TlEuPS4 [Pnma] was studied in r2SCAN+rVV10, where its elastic shear modulus equals 12.0 GPa, its elastic modulus equals 31.7 GPa, its Poisson's coefficient ν equals 0.32, its mass density equals 5.00 g cm⁻³, its bulk modulus equals 28.2 GPa and its universal anisotropy equals 3.4.

Within DFT (r2SCAN), tetragonal Co2RuAlC [P4/mmm] is found to have an elastic shear modulus of 132 GPa, an elastic modulus of 332 GPa, a Poisson's coefficient ν of 0.26, a mass density of 7.71 g cm⁻³, a bulk modulus of 229 GPa and a universal anisotropy of 0.25.